First-principles data

Compound & Space group & Theory & Result \\
\hline
ScPdIn5 & P4/mmm & r²SCAN & principal component of the electric field gradient at the scandium site -0.80 ×10²¹ V/m²; asymmetry parameter of the electric field gradient at Sc 0.00; magnitude of the Sc quadrupole coupling constant 4.27 MHz; max. NQR freq. (Sc) 0.914 MHz \\
Rh$_{2}$Be$_{7}$ & Cmcm & r²SCAN & principal component of the electric field gradient at the rhodium site 3.15 ×10²¹ V/m²; asymmetry parameter of the electric field gradient at Rh 0.38 \\